Compound & Space group & Functional & Result \\
\hline
Cd$_{2}$Sn$_{4}$Se$_{5}$S & Cmmm, No. 65 & rev-vdW-DF2 & cell volume (24 atoms) 618.1 Å³ \\
TaAg$_{2}$ & P6$_{4}$22, No. 181 & PBEsol & cell volume (9 atoms) 153.0 Å³; volume per atom 17.00 Å³ \\